First-principles data

r²SCAN gives Ca₄PtAg (space group C2/c) ((001) biaxial strain, ε = +2.4%) a longest Pt bond length in the first coordination shell of 3.361 angstrom and a relative change in the (001) interplanar spacing of -1.489 %.

r²SCAN predicts that BaSrZn₂SiGa (space group P3m1) has a bulk resistivity × MFP, directional mean of 22.19 10⁻¹⁶ Ω m² and a (ρλ)_ab of 15.82 10⁻¹⁶ Ω m².

r²SCAN gives LaNiRu₂Ga₄ (space group R-3m) an unscreened plasma frequency of 4.11 eV, an RMS Fermi velocity of 4.48 ×10⁵ m/s, a product of resistivity and mean free path of 14.5 ×10⁻¹⁶ Ω m², a lowest free-carrier plasma energy of 2.35 eV, a maximum plasma energy ħω_p of 4.75 eV and a ρ × λ (best axis) of 11.4 ×10⁻¹⁶ Ω m².

HSE predicts that Tc₂Cl₈F (space group C2/m) has a calculated band-gap energy of 0.15 eV.

r²SCAN predicts that HfAl3 on SiGe(110) has an interfacial energy per unit area (γ_int) of 1.03 J/m^2.

r²SCAN gives PuCoSb (space group F-43m) a net magnetic moment μ of 1.33 μ_B/atom.

r²SCAN gives Zn₂Si₂As₃P (space group C2) (absolute temperature 300 K) a heat-carrier mean free path (median) of 310 nm, a median group speed of heat-conducting phonon modes of 3.1 km/s and a thermal-conductivity-weighted median phonon lifetime of 94 ps.

Experiment gives unstrained SnO (P4/nmm) a smallest direct gap of 2.5 eV. rev-vdW-DF2 gives SnO (space group Pmn2₁) ((100) biaxial strain, ε = -1.5%) a calculated smallest direct gap of 1.991 eV.

r2SCAN+U gives Ba3Mn2HfO9 (space group P63/mmc) a F_vib including zero-point energy at 50 K of 60 meV atom⁻¹, a F_vib including zero-point energy at 100 K of 58 meV atom⁻¹, a F_vib including zero-point energy at 200 K of 48 meV atom⁻¹, a F_vib including zero-point energy at 298 K of 29 meV atom⁻¹, a F_vib including zero-point energy at 600 K of -64 meV atom⁻¹ and a F_vib including zero-point energy at 1000 K of -245 meV atom⁻¹.

r²SCAN gives the (11-20) surface of Ag2HfO3 (space group P31m) an E_surf of 0.79 J/m^2.

r²SCAN gives IrPTe (space group Pca2₁) an a-axis hole effective mass of 0.38 mₑ, an effective mass of holes in the b direction of 0.56 mₑ and a mh* along c of 0.89 mₑ.

r2SCAN+U gives Mg₁₄CoVO₁₆ (space group Pmmm) a Pugh's ductility index (B/G) of 1.32, a compressional wave velocity of 9.34 km/s, a shear sound velocity of 5.74 km/s, a Debye velocity of 6.33 km/s, a Debye temp. of 894 K and a κL,min of 2.6 W/m·K.

r²SCAN gives Mg6Rh5Ag (space group Cmmm) a real dielectric function ε1(633 nm) of -8.2 and an ε2 at 633 nm of 17.

r²SCAN predicts that olivine Fe₂GeS₄ (absolute temperature 300 K) has a phonon frequency below which 50% of the heat is carried for a grain size of 100 nm of 57 1/cm and a phonon frequency below which 90% of the heat is carried for a grain size of 100 nm of 133 1/cm.

r²SCAN gives Li₃Ag₅F₈ (space group R-3m) an effective mass of electrons of 0.60 mₑ.

r²SCAN predicts that ScTiCo (space group P-62m) has a shear modulus of 28.2 GPa, an E-modulus of 78.4 GPa, a negative ratio of transverse to axial strain of 0.39, a volumetric mass density of 5.13 g/cm³, a K of 117 GPa and a universal anisotropy index A^U of 0.78.